DFT results

At the r²SCAN+rVV10 with HSE06 band edges level, Fm-3m CaF2(111) on C2/m ZnV2O6(001) shows a valence-band offset (film minus the substrate) of -2.73 eV and a conduction-band offset (film minus the substrate) of 3.18 eV.
According to r²SCAN+rVV10 with HSE06 band edges, BaCu2O2(001) on SrHfO3(010) has a valence-band offset (film minus the substrate) of 1.69 eV and a conduction-band offset (film minus the substrate) of -1.47 eV.
According to r²SCAN+rVV10 with HSE06 band edges, I41/amd NbBO4(110) on P21/c Pb2O3(10-1) has a valence-band offset (film minus the substrate) of -1.12 eV and a conduction-band offset (film minus the substrate) of 1.19 eV.
According to r²SCAN+rVV10 with HSE06 band edges, P-3m1 Ag2BaS2(10-11) on Pnma CsPbBr3(010) has a valence-band offset (film minus the substrate) of 0.363 eV and a conduction-band offset (film minus the substrate) of 0.683 eV.
According to r²SCAN+rVV10 with HSE06 band edges, LaN(100) on BaMg2P2(0001) has a valence-band offset (film minus the substrate) of 0.0636 eV and a conduction-band offset (film minus the substrate) of -1.05 eV.
At the r²SCAN+rVV10 with HSE06 band edges level, AgGaTe2(110) on CuInTe2(110) (remark: not checked against measurements) shows a valence-band offset (film minus the substrate) of -0.12 eV and a conduction-band offset (film minus the substrate) of 0.11 eV.
According to r²SCAN+rVV10, perovskite CaSnO3(001) on BaSnO3(110) (remark: this method missed its lab check) has a valence-band offset (film minus the substrate) of -0.05 eV and a conduction-band offset (film minus the substrate) of 1.58 eV.
At the r²SCAN+rVV10 with HSE06 band edges level, Pmc21 AlGaN2(010) [wurtzite (10-10)] on Pna21 MgSiN2(100) shows a valence-band offset (film minus the substrate) of 0.28 eV and a conduction-band offset (film minus the substrate) of -0.92 eV.
According to r²SCAN+rVV10 with HSE06 band edges, I-42d CuAlS2(101) on I-42d ZnGeP2(101), fit 2 (remark: this method missed its lab check) has a valence-band offset (film minus the substrate) of -0.77 eV.
According to r²SCAN+rVV10 with HSE06 band edges, Ta2O5(110) on SrTiO3(100) has a valence-band offset (film minus the substrate) of -0.27 eV and a conduction-band offset (film minus the substrate) of 1.08 eV.
According to r²SCAN+rVV10 with HSE06 band edges, ZnSiAs2(100) on MgIn2S4(100) has a valence-band offset (film minus the substrate) of 1.74 eV and a conduction-band offset (film minus the substrate) of 0.702 eV.
According to r²SCAN+rVV10 with HSE06 band edges, In2Se3(10-10) on hexagonal MoTe2(0001) has a valence-band offset (film minus the substrate) of -0.894 eV and a conduction-band offset (film minus the substrate) of -0.238 eV.
According to r²SCAN+rVV10, PbSe(100) on ZnTe(100), lattice match 2 (remark: this method missed its lab check) has a valence-band offset (film minus the substrate) of -0.27 eV and a conduction-band offset (film minus the substrate) of -1.67 eV.
At the r²SCAN+rVV10 with HSE06 band edges level, Fm-3m Na2Te(110) on I41/amd HfSiO4(110) shows a valence-band offset (film minus the substrate) of 3.41 eV and a conduction-band offset (film minus the substrate) of -1.16 eV.
At the r²SCAN+rVV10 with dielectric-dependent hybrid r²SCAN band edges level, CdSnP2(110) on CuInSe2(110) (remark: not checked against measurements) shows a valence-band offset (film minus the substrate) of -0.11 eV and a conduction-band offset (film minus the substrate) of 0.41 eV.
At the r²SCAN+rVV10 with HSE06 band edges level, FeAs2(010) on P(010) shows a valence-band offset (film minus the substrate) of -1.01 eV and a conduction-band offset (film minus the substrate) of -0.08 eV.
At the r²SCAN+rVV10 with HSE06 band edges level, Fm-3m NaCl(110) on F-43m SiGe(110) shows a valence-band offset (film minus the substrate) of -4.58 eV and a conduction-band offset (film minus the substrate) of 1.09 eV.
At the r²SCAN+rVV10 with HSE06 band edges level, Fm-3m MgO(100) on P4/nmm PrSF(001) (remark: 4f levels left out) shows a valence-band offset (film minus the substrate) of 0.37 eV and a conduction-band offset (film minus the substrate) of 4.99 eV.
According to r²SCAN+rVV10 with HSE06 band edges, SrH2(100) on rhombohedral Al2O3(11-23) has a valence-band offset (film minus the substrate) of 1.85 eV and a conduction-band offset (film minus the substrate) of -2.13 eV.
At the r²SCAN+rVV10 level, F-43m SiGe(110) on P-4m2 Ga2AsP(112) [zincblende (110)], fit 2 (remark: not checked against measurements) shows a valence-band offset (film minus the substrate) of 0.48 eV and a conduction-band offset (film minus the substrate) of -0.23 eV.
According to r²SCAN+rVV10 with HSE06 band edges, Cmcm SnSe(010) on I41/amd ThCl4(001) has a valence-band offset (film minus the substrate) of 3.35 eV and a conduction-band offset (film minus the substrate) of -1.24 eV.
At the r²SCAN+rVV10 with HSE06 band edges level, CaSO4(010) on SrO2(001) shows a valence-band offset (film minus the substrate) of -2.21 eV and a conduction-band offset (film minus the substrate) of 1.31 eV.
At the r²SCAN+rVV10 with HSE06 band edges level, SrS(100) on GdInO3(10-10) (remark: 4f levels left out) shows a valence-band offset (film minus the substrate) of 0.971 eV and a conduction-band offset (film minus the substrate) of 0.847 eV.
At the r²SCAN+rVV10 with HSE06 band edges level, Bi12SiO20(110) on SiO2(100) [I-42d] shows a valence-band offset (film minus the substrate) of 2.15 eV and a conduction-band offset (film minus the substrate) of -2.31 eV.